Mn5Ga2O8 in I-4 | r²SCAN+U | conventional cell volume: 400.5 Å³ | number of formula units Z: 2 | volume per atom: 13.35 Å³
V₈Cr in I4/mmm | r2SCAN meta-GGA | conventional cell volume (Z = 2): 236.5 Å³
Zr₂OsCo in R-3m | SevenNet-0 (machine-learned potential) (remark: not the ground state) | conventional cell volume (hexagonal axes, 12 atoms): 207.5 Å³
ZrNbPd₂Ga₂ in Pm | PET-OMat-S (machine-learned potential) | conventional cell volume: 99.53 Å³ | number of formula units Z: 1
CdHg₃Se₄ in R3m | DFT-LDA | conventional cell volume (hexagonal axes): 685.9 Å³ | number of formula units Z: 3
InScO3 in R3c | DFT (PBE) | conventional cell volume (hexagonal axes): 378.9 Å³ | number of atoms in the cell: 30
V₄Al₃ in I4/mmm | PET-OMAD-S (machine-learned potential) | conventional cell volume: 196.8 Å³ | number of formula units Z: 2
MgCd₃Se₄ in P-43m | r²SCAN+rVV10 | conventional cell volume (8 atoms): 222.2 Å³ | volume per atom: 27.78 Å³